Calculated properties

Q: What does r2SCAN give for H1 Na1 Sn1 (P21/m, #11)?
A: The ⟨d⟩ from the Na site to its 3 NNs is 2.466 Å.